Calculated properties

La<sub>5</sub>Ir<sub>2</sub>O<sub>12</sub> (space group C2/m) was studied in DFT-HSE06, where its max abs(m) in Ir atomic spheres equals 0.68 μ_B and its max abs(m) in O atomic spheres equals 0.12 μ_B.